DFT results

r²SCAN+rVV10 predicts that PdTiF₆ [No. 148] has a magnetic moment per formula unit of 0.00 μB.
PBE predicts that CsGa₂Cl₇ [No. 5] has a total magnetic moment of 0.00 μB/formula unit.
r2SCAN gives GaAl₃N₄ [No. 6] a magnetic moment per formula unit of 0.00 μB.
r2SCAN gives Cu₂NiSi [No. 129] a magnetic moment per formula unit of 0.00 μB.
r2SCAN gives SmTiO2S [P4/mmm] (remark: another spin order may be lower) a magnetic moment of 5.87 μB/formula unit.
revTPSS predicts that Ni₃GaGe₄Si [No. 44] has a total spin moment of 0.00 μB per formula unit.
r2SCAN predicts that NaMgAs [No. 129] has a magnetic moment of 0.00 μB/formula unit.
r²SCAN+rVV10 predicts that Sr₂As [No. 166] (remark: the magnetic order is undecided) has a net magnetisation per formula unit of 0.82 Bohr magnetons.
r2SCAN predicts that KSrYF₆ [No. 174] has a magnetic moment of 0.00 μB/formula unit.
HSE06 gives Rb₁₃Fe₁₇O₃₂ [No. 82] (remark: the magnetic order is undecided) a total magnetic moment of 5.00 μB per formula unit.
HSE06+D3 gives Ag₂In₂Se₃S [No. 5] a magnetic moment of 0.00 μB/formula unit.
r²SCAN+rVV10 gives ZnSn₃S₄ [No. 160] a magnetic moment of 0.00 μB/formula unit.
r²SCAN+U+rVV10 gives KCuFeBr₅ [No. 1] a magnetic moment of 0.00 μB/formula unit.
r2SCAN gives Mn₅Co₆Ga [No. 71] a total magnetic moment per formula unit of 20.03 μB.
r2SCAN predicts that LiTlHgSe₂ [No. 119] has a magnetic moment of 0.00 μB per formula unit.
r²SCAN+U predicts that FeIrO4 [P21/c] has a magnetic moment of 0.00 μB per formula unit.
r2SCAN gives Y4ZrAg5 [P4/mmm] a total magnetic moment per formula unit of 1.18 μB.
HSE06 gives Ca7Cu8ZnO16 [P-4m2] a total magnetic moment per formula unit of 0.00 μB.
PBEsol predicts that Co₆CuRuAl₄ [No. 107] (remark: another spin order may be lower) has a total spin moment of 6.97 μB per formula unit.
r2SCAN gives SrBeSi [No. 194] a net magnetic moment of 0.00 μB per formula unit.
AM05 predicts that CrRuCN [No. 160] (remark: another spin order may be lower) has a magnetic moment of 1.37 μB/formula unit.
PBEsol gives SrRuCoO₆ [No. 162] (remark: another spin order may be lower) a magnetic moment of 1.78 μB/formula unit.
HSE06 gives Ba2SrRuO5 [Immm] a magnetic moment per formula unit of 0.40 μB.
r²SCAN+rVV10 predicts that C13H11Cl2CuN3OS [P-1] has a net moment of 1.00 μB/formula unit.